Computed values

LaYO$_3$(100)/CoCr$_2$O$_4$(110) stack / r²SCAN+rVV10 with HSE06 band edges / valence offset (film less substrate): -1.76 eV / conduction offset (film less substrate): 0.743 eV
CaMgPt$_2$Al (space group #119) / r2SCAN meta-GGA / field gradient Vzz (Ca): 2.84 ×10²¹ V/m² / field gradient's asymmetry (Ca): 0.00 / quadrupole coupling size (Ca): 2.80 MHz / highest NQR line (Ca): 0.601 MHz / field gradient Vzz (Mg): 0.58 ×10²¹ V/m² / field gradient's asymmetry (Mg): 0.00
Ba$_2$SrAs$_4$ (space group #43) / r²SCAN+rVV10 / energy above hull: 7 meV/atom / cohesive energy: 3.85 eV/atom / density: 5.01 g/cm³
RuPdP (space group #129) / optB86b-vdW (remark: doubtful: it includes the strain energy of another functional's geometry) / formation energy: -0.4 eV per atom